Computed values

| formula | symmetry | method | result |
|---|---|---|---|
| cubic Al8RhNi3 | #221 | r2SCAN | conventional cell volume 183.8 Å³; number of formula units Z 1 |
| Ge2Sb2Te5 | Cm | PET-OMat-S (machine-learned potential) | conventional cell volume (Z = 2) 581.0 Å³ |
| rhombohedral ordered Si0.5Ge0.25Sn0.25 | #160 | PBEsol | conventional cell volume (hexagonal axes) 287.4 Å³; number of atoms in the cell 12 |
| trigonal RhLiNa2H6 | #164 | HSE06 | conventional cell volume 116.2 Å³; number of atoms in the cell 10 |
| orthorhombic LiBr·H2O | #51 | r2SCAN+rVV10 | conventional cell volume (10 atoms) 124.7 Å³ |
| orthorhombic Ga4Ti3 | #71 | PET-OMAD-S (machine-learned potential) | conventional cell volume (14 atoms) 216.2 Å³ |
| orthorhombic GaCrSe3 | #36 | vdW-DF2 | conventional cell volume 503.6 Å³; number of formula units Z 4 |
| monoclinic AcK2SbSe4 | #10 | mBEEF | conventional cell volume 258.0 Å³; number of formula units Z 1 |
| orthorhombic Ga2Mg5Sr | #71 | PBEsol | conventional cell volume 377.3 Å³; number of formula units Z 2 |
| rhombohedral ZnBa2B2O6 | #166 | r2SCAN | conventional cell volume (hexagonal axes) 412.7 Å³; number of atoms in the cell 33 |
| hexagonal Ga2Y | #191 | PBE | conventional cell volume 63.78 Å³; number of formula units Z 1 |
| BN | Fm-3m | LDA | conventional cell volume 41.52 Å³; number of atoms in the cell 8 |
| hexagonal Mo3KTe3 | #176 | r2SCAN+SOC | conventional cell volume (14 atoms) 383.3 Å³; volume per atom 27.38 Å³ |
| cubic AlCoMnMo | #215 | PBE | conventional cell volume 202.6 Å³; number of formula units Z 4; volume per atom 12.66 Å³ |
| BaZnSbP | P4/nmm | r2SCAN | conventional cell volume (Z = 2) 211.1 Å³ |
| orthorhombic GaAl | #63 | LDA | conventional cell volume 140.6 Å³; number of formula units Z 4 |
| rhombohedral IrRbSe2 | #160 | PET-OMat-S (machine-learned potential) | conventional cell volume (hexagonal axes, 12 atoms) 298.6 Å³ |
| monoclinic Ga2InBN4 | #6 | HISS | conventional cell volume 84.82 Å³; number of formula units Z 1 |
| V5W3 | Cmmm | rMS-RPBEl | conventional cell volume 228.8 Å³; number of formula units Z 2 |
| hexagonal AgAu2 | #194 | PBE | conventional cell volume 109.3 Å³; number of formula units Z 2 |
| W2Ru2CN | Pm | PBEsol | conventional cell volume 68.71 Å³; number of formula units Z 1 |
| rhombohedral OsCoCa2O6 | #148 | r2SCAN+rVV10 | conventional cell volume (hexagonal axes) 337.8 Å³; number of formula units Z 3 |
| RhBi3 | Im-3 | r2SCAN+rVV10 | conventional cell volume 899.8 Å³; number of atoms in the cell 32 |
| orthorhombic Ti2ZnO4 | #63 | r2SCAN | conventional cell volume (28 atoms) 276.7 Å³ |